compound  symmetry  method  result
Na4AuHCl2  P2/m  r2SCAN+D3(BJ)-ATM  volume of the conventional unit cell (8 atoms) 172.2 Å³; volume per atom 21.53 Å³
orthorhombic W2Ru4IrPt  Amm2, no. 38  rev-vdW-DF2  volume of the unit cell 228.3 Å³; number of atoms in the cell 16; volume per atom 14.27 Å³